Simulation summary

Calculations on H-phase Ti₂AlN with r²SCAN yield a unit-cell volume (Z = 2) of 104.6 Å³ and a volume per atom of 13.07 Å³. Calculations on Co2 Se5 Y2 (P4₂/nmc, #137) with r2SCAN+rVV10 yield a unit-cell volume (Z = 2) of 419.8 Å³. Calculations on Pd3 Rh1 (I4/mmm, #139) with r²SCAN yield a unit-cell volume of 118.3 Å³ and a number of formula units Z of 2. With PET-OMat-S (machine-learned potential), we obtain for Ca1 Y3 (P4/mmm, #123) a unit-cell volume (Z = 1) of 138.7 Å³.